First-principles data

Within r2SCAN+rVV10, Ag4TiTe4 (I-42m) is found to have a nearest-neighbour Ti–Te distance of 2.69 Å and a nearest-neighbour Ag–Te distance of 2.73 Å.